1. V<sub>2</sub>MoCo<sub>9</sub> (space group P4/mmm): r2SCAN E<sub>hull</sub> 98 meV per atom, E<sub>coh</sub> 4.75 eV/atom, N(E<sub>F</sub>) 0.50 per eV per atom, unrenormalised electronic heat capacity coefficient 14.0 mJ/(mol K²), ρ 9.18 g/cm³
2. Sr<sub>2</sub>MgRh<sub>4</sub>Ga<sub>3</sub> (space group P-4m2): r2SCAN E<sub>hull</sub> 50 meV per atom, E<sub>coh</sub> 4.22 eV/atom, N(E<sub>F</sub>) 0.34 per eV per atom, unrenormalised electronic heat capacity coefficient 7.9 mJ/(mol K²), ρ 7.07 g/cm³
3. NbV<sub>3</sub>Pd<sub>12</sub> (space group P4/mmm): r2SCAN E<sub>hull</sub> 8 meV per atom, E<sub>coh</sub> 4.67 eV/atom, N(E<sub>F</sub>) 0.44 per eV per atom, unrenormalised electronic heat capacity coefficient 16.5 mJ/(mol K²), ρ 10.64 g/cm³
4. Y<sub>4</sub>CoZn<sub>3</sub> (space group P4/mmm): r2SCAN E<sub>hull</sub> 0.0 meV per atom, E<sub>coh</sub> 3.53 eV/atom, N(E<sub>F</sub>) 0.71 per eV per atom, unrenormalised electronic heat capacity coefficient 13.28 mJ/(mol K²), ρ 5.79 g/cm³
5. Sr<sub>2</sub>Rh<sub>3</sub>PdSn<sub>4</sub> (space group P-4m2): r2SCAN E<sub>hull</sub> 15 meV per atom, E<sub>coh</sub> 4.39 eV/atom, N(E<sub>F</sub>) 0.67 per eV per atom, unrenormalised electronic heat capacity coefficient 15.7 mJ/(mol K²), ρ 7.85 g/cm³, formation enthalpy with spin-orbit coupling -0.678 eV/atom
6. V<sub>5</sub>Mo<sub>4</sub>Cr<sub>2</sub> (space group P-1): r2SCAN E<sub>hull</sub> 83 meV per atom, E<sub>coh</sub> 4.82 eV/atom, N(E<sub>F</sub>) 0.78 per eV per atom, unrenormalised electronic heat capacity coefficient 20.1 mJ/(mol K²), ρ 8.01 g/cm³
7. C15 NpFe<sub>2</sub> (space group Fd-3m): r2SCAN E<sub>hull</sub> 16 meV per atom, E<sub>coh</sub> 4.55 eV/atom, N(E<sub>F</sub>) 1.40 per eV per atom, unrenormalised electronic heat capacity coefficient 9.90 mJ/(mol K²), ρ 12.27 g/cm³, formation enthalpy with spin-orbit coupling -0.003 eV/atom
8. Ba7Ta2Nb4O21 (space group R-3m): r2SCAN E<sub>hull</sub> 5 meV per atom, E<sub>coh</sub> 6.62 eV/atom, N(E<sub>F</sub>) 0.14 per eV per atom, unrenormalised electronic heat capacity coefficient 10.9 mJ/(mol K²), ρ 6.98 g/cm³, formation enthalpy with spin-orbit coupling -3.220 eV/atom
9. Zr<sub>2</sub>VFe<sub>3</sub> (space group P6<sub>3</sub>/mmc): r2SCAN E<sub>hull</sub> 15 meV per atom, E<sub>coh</sub> 5.15 eV/atom, N(E<sub>F</sub>) 0.70 per eV per atom, unrenormalised electronic heat capacity coefficient 9.96 mJ/(mol K²), ρ 7.22 g/cm³
10. SrCa<sub>2</sub>Ag<sub>9</sub> (space group R-3m): r2SCAN E<sub>hull</sub> 6 meV per atom, E<sub>coh</sub> 2.88 eV/atom, N(E<sub>F</sub>) 0.32 per eV per atom, unrenormalised electronic heat capacity coefficient 8.9 mJ/(mol K²), ρ 7.25 g/cm³
11. ordered Sr<sub>0.5</sub>Ca<sub>0.5</sub>PdP (space group P-3m1): r2SCAN E<sub>hull</sub> 7 meV per atom, E<sub>coh</sub> 4.26 eV/atom, N(E<sub>F</sub>) 0.52 per eV per atom, unrenormalised electronic heat capacity coefficient 3.63 mJ/(mol K²), ρ 5.32 g/cm³
12. CrRu2 (space group Cm): r2SCAN E<sub>hull</sub> 79 meV per atom, E<sub>coh</sub> 5.28 eV/atom, N(E<sub>F</sub>) 0.82 per eV per atom, unrenormalised electronic heat capacity coefficient 5.79 mJ/(mol K²), ρ 10.53 g/cm³
13. Ca2NiCu3Sn4 (space group P-4m2): r2SCAN E<sub>hull</sub> 45 meV per atom, E<sub>coh</sub> 3.67 eV/atom, N(E<sub>F</sub>) 0.44 per eV per atom, unrenormalised electronic heat capacity coefficient 10.3 mJ/(mol K²), ρ 6.43 g/cm³, formation enthalpy with spin-orbit coupling -0.319 eV/atom
14. BaAlSi (space group Pnma): r2SCAN E<sub>hull</sub> 33 meV per atom, E<sub>coh</sub> 3.87 eV/atom, N(E<sub>F</sub>) 0.26 per eV per atom, unrenormalised electronic heat capacity coefficient 1.86 mJ/(mol K²), ρ 3.85 g/cm³
15. VPd5Pt6 (space group Immm): r2SCAN E<sub>hull</sub> 7 meV per atom, E<sub>coh</sub> 5.15 eV/atom, N(E<sub>F</sub>) 1.22 per eV per atom, unrenormalised electronic heat capacity coefficient 34.4 mJ/(mol K²), ρ 16.33 g/cm³, formation enthalpy with spin-orbit coupling -0.210 eV/atom
16. WRh<sub>3</sub>Zn<sub>2</sub> (space group P4/mmm): r2SCAN E<sub>hull</sub> 37 meV per atom, E<sub>coh</sub> 4.90 eV/atom, N(E<sub>F</sub>) 0.55 per eV per atom, unrenormalised electronic heat capacity coefficient 7.74 mJ/(mol K²), ρ 12.55 g/cm³, formation enthalpy with spin-orbit coupling -0.358 eV/atom
17. YAgGe<sub>2</sub> (space group P2<sub>1</sub>/m): r2SCAN E<sub>hull</sub> 94 meV per atom, E<sub>coh</sub> 4.13 eV/atom, N(E<sub>F</sub>) 0.19 per eV per atom, unrenormalised electronic heat capacity coefficient 1.80 mJ/(mol K²), ρ 6.98 g/cm³
18. CaIrPtGe<sub>2</sub> (space group P4/nmm): r2SCAN E<sub>hull</sub> 0.0 meV per atom, E<sub>coh</sub> 5.33 eV/atom, N(E<sub>F</sub>) 0.36 per eV per atom, unrenormalised electronic heat capacity coefficient 4.25 mJ/(mol K²), ρ 10.41 g/cm³, formation enthalpy with spin-orbit coupling -0.780 eV/atom
19. BaCu<sub>2</sub>Sb<sub>2</sub> (space group I4/mmm): r2SCAN E<sub>hull</sub> 36 meV per atom, E<sub>coh</sub> 3.50 eV/atom, N(E<sub>F</sub>) 0.35 per eV per atom, unrenormalised electronic heat capacity coefficient 4.10 mJ/(mol K²), ρ 6.96 g/cm³, formation enthalpy with spin-orbit coupling -0.513 eV/atom
20. AgAu5Ga2 (space group Immm): r2SCAN E<sub>hull</sub> 68 meV per atom, E<sub>coh</sub> 3.28 eV/atom, N(E<sub>F</sub>) 0.31 per eV per atom, unrenormalised electronic heat capacity coefficient 5.76 mJ/(mol K²), ρ 14.67 g/cm³, formation enthalpy with spin-orbit coupling -0.077 eV/atom
21. Ca2IrCu3Ga4 (space group P-4m2): r2SCAN E<sub>hull</sub> 33 meV per atom, E<sub>coh</sub> 3.86 eV/atom, N(E<sub>F</sub>) 0.36 per eV per atom, unrenormalised electronic heat capacity coefficient 8.4 mJ/(mol K²), ρ 7.10 g/cm³, formation enthalpy with spin-orbit coupling -0.424 eV/atom
22. CsCl-type PbS: r2SCAN E<sub>hull</sub> 265 meV per atom, E<sub>coh</sub> 3.29 eV/atom, N(E<sub>F</sub>) 0.18 per eV per atom, unrenormalised electronic heat capacity coefficient 0.86 mJ/(mol K²), ρ 8.26 g/cm³, formation enthalpy with spin-orbit coupling -0.288 eV/atom; vs experiment: PbS (Fm-3m): cohesive energy 574.2 kJ/mol (298 K), density 7.5 g/cm³ (300 K), formation enthalpy -100 kJ/mol (298 K)
23. Ti<sub>2</sub>Cu<sub>2</sub>In (space group P4/mbm): r2SCAN E<sub>hull</sub> 34 meV per atom, E<sub>coh</sub> 4.10 eV/atom, N(E<sub>F</sub>) 0.25 per eV per atom, unrenormalised electronic heat capacity coefficient 2.90 mJ/(mol K²), ρ 7.19 g/cm³
24. K<sub>5</sub>TeO<sub>6</sub> (space group C2/m): r2SCAN E<sub>hull</sub> 41 meV per atom, E<sub>coh</sub> 3.45 eV/atom, N(E<sub>F</sub>) 0.74 per eV per atom, unrenormalised electronic heat capacity coefficient 21.0 mJ/(mol K²), ρ 3.33 g/cm³, formation enthalpy with spin-orbit coupling -1.483 eV/atom